When Tl7Ga2Cl11 [P1, No. 1] is calculated with DFT-PBE, the volume of the unit cell is 751.6 Å³ and the number of atoms in the cell is 20.
We ran DFT-r2SCAN on Hf2CrPd [P4/mmm, No. 123] and found that its volume of the unit cell is 69.48 Å³ and its number of atoms in the cell is 4.
We ran DFT-r2SCAN on BaZnSb2O5 [C2/c] and found that its volume of the unit cell (Z = 4) is 669.2 Å³.
When Cs2Na2CdP2 [R-3m, No. 166] is calculated with SCAN+rVV10, the volume of the unit cell (hexagonal axes, 21 atoms) is 739.0 Å³.
When MoGa2As4 [P-6m2, No. 187] is calculated with DFT (LDA), the volume of the unit cell is 143.7 Å³, the number of formula units Z is 1 and the volume per atom is 20.53 Å³.
We ran DFT-r2SCAN on CsLi2P [Pmmn] and found that its volume of the unit cell is 201.7 Å³, its number of atoms in the cell is 8 and its volume per atom is 25.21 Å³.
When Cd2ZnWO6 [P21/c, No. 14] is calculated with DFT-PBEsol, the volume of the unit cell (Z = 2) is 227.6 Å³.
We ran DFT-PBEsol on SrLaF5 [C2/c] and found that its volume of the unit cell is 415.5 Å³ and its number of atoms in the cell is 28.
We ran MS2 on Ca5Bi2O2 [P4/mmm, No. 123] and found that its volume of the unit cell (Z = 1) is 216.3 Å³ and its volume per atom is 24.03 Å³.
We ran DFT-r2SCAN on Sc6ThHf7N14 [R-3, No. 148] and found that its volume of the unit cell (hexagonal axes) is 1004 Å³, its number of formula units Z is 3 and its volume per atom is 11.95 Å³.
We ran DFT-PBEsol on Cs2MnSnTe4 [Fddd] and found that its volume of the unit cell (64 atoms) is 2527 Å³ and its volume per atom is 39.49 Å³.
When MgCN2 (magnesium cyanamide) [R-3m, No. 166] is calculated with DFT-HSE06, the volume of the unit cell (hexagonal axes, 12 atoms) is 130.9 Å³ and the volume per atom is 10.91 Å³.